DFT results

Formula; Space group; Functional; Remark; Result
LaYO3; P2/m; r2SCAN; -; "cell volume V 150.6 Å³; number of formula units Z 2"
RbCuTa2Te5; P21/m; r2SCAN; -; "cell volume V 559.8 Å³; number of formula units Z 2"
In2SbP; P-4m2; r2SCAN+rVV10; -; "cell volume V 238.4 Å³; number of formula units Z 2; volume per atom 29.80 Å³"
HfZrBeGe3Se; P4/nmm; r2SCAN; -; cell volume V (Z = 2) 238.7 Å³
Co3Pt2Al; P4/mmm; r2SCAN; -; cell volume V (Z = 1) 78.00 Å³
Ti2Rh6B; Fm-3m; r2SCAN; -; "cell volume V (Z = 4) 481.0 Å³; volume per atom 13.36 Å³"
In4BAsP2Sb2; Cm; PET-MAD-S 1.6+D3(BJ) (machine-learned potential); -; "cell volume V 511.9 Å³; number of formula units Z 2; volume per atom 25.60 Å³"
Mo2Zr2TiN5; R-3m; MACE-MPA-0 (machine-learned potential); -; cell volume V (hexagonal axes, Z = 3) 331.6 Å³
Y3FeAl5; P-62m; SOGGA; not the ground state; cell volume V (Z = 1) 176.2 Å³
Ni7In4Sn3; P6/m; r2SCAN; -; cell volume V (Z = 3) 713.2 Å³
HfTaNi4Si4; Cmmm; optB88-vdW; -; cell volume V (Z = 2) 266.4 Å³
Lu6As2PSb3; C2/m; MACE-MPA-0 (machine-learned potential); -; "cell volume V 603.1 Å³; number of formula units Z 2"
Pb2TeO5; C2/c; r2SCAN+rVV10; -; "cell volume V (Z = 4) 465.9 Å³; volume per atom 14.56 Å³"
InGaAl6As6BiSb; Cm; PET-MAD-S 1.6 (machine-learned potential); -; cell volume V (32 atoms) 814.2 Å³
Ti3Mo3IrAl; R3; HSE06; -; cell volume V (hexagonal axes, Z = 3) 365.6 Å³
Na6ZnCd2; C2/m; PBE; -; "cell volume V 518.2 Å³; number of atoms in the cell 18"
Ni2AuIn; P4/mmm; PET-OMat-S (machine-learned potential); -; "cell volume V (4 atoms) 59.13 Å³; volume per atom 14.78 Å³"
Li2Cu3Al; P4/mmm; r2SCAN; -; "cell volume V 75.06 Å³; number of atoms in the cell 6; volume per atom 12.51 Å³"
Co3Ag2Ru3; P3m1; PET-OMat-S (machine-learned potential); not the ground state; "cell volume V 109.7 Å³; number of formula units Z 1; volume per atom 13.72 Å³"
Nb2W2S6TeSe; Pm; vdW-DF-cx; -; cell volume V (12 atoms) 236.6 Å³
Mg2SnGeP4; I-4; HSE03; -; "cell volume V 375.4 Å³; number of formula units Z 2"
NpAs2 (neptunium diarsenide); P4/nmm; r2SCAN; -; cell volume V (6 atoms) 131.1 Å³
Sr4Bi2PN; Amm2; r2SCAN+D3(BJ); -; cell volume V (Z = 2) 483.6 Å³
CsK2InCl4; P2/m; r2SCAN; -; "cell volume V 274.6 Å³; number of formula units Z 1"